DFT results

compound & space group & method & result \\
\hline
Cs2HgZrF6 & Fm-3m & r2SCAN meta-GGA & net moment 0.00 μB/formula unit \\
Ti₄VFe₅ & #123 & r2SCAN meta-GGA & net moment per formula unit 2.73 μB \\
MnCr₂O₄ & #227 & rSCAN & magnetic moment 1.00 μB per formula unit \\
TaCoGe & F-43m & DFT (PBE) & total magnetic moment per formula unit 0.00 μB \\
Ti₃Co₂Cu & #123 & rMS-RPBEl & total spin moment 1.09 μB per formula unit \\
MgGeTeO₆ & #102 & r2SCAN meta-GGA & magnetic moment per formula unit 0.00 μB \\
CrAg₃Se₄ & #215 & TASK & magnetic moment 1.08 μB/formula unit \\
Li₃Pd₂Pt & #167 & r2SCAN meta-GGA & magnetic moment per formula unit 0.00 μB \\